## Ba₄TiIr₂O₁₂ (#166)
r2SCAN results
cell volume V (hexagonal axes): 857.9 Å³
number of atoms in the cell: 57